First-principles data

Pt₃Sb₂ in No. 164 by r2SCAN → interband ε2 (3 eV) 13, interband ε2 (5 eV) 7.7
hafnium in No. 194 by r2SCAN → interband ε2 (3 eV) 13, interband ε2 (5 eV) 8.0
SrCaAuSn in F-43m by r2SCAN → interband ε2 (0.5 eV) 59, interband ε2 (0.75 eV) 13, interband ε2 (1 eV) 7.3, interband ε2 (1.25 eV) 12, interband ε2 (1.5 eV) 23, interband ε2 (2 eV) 12
GaIn₂Mg₆ in No. 189 by r2SCAN → interband ε2 (3 eV) 9.5, interband ε2 (5 eV) 1.6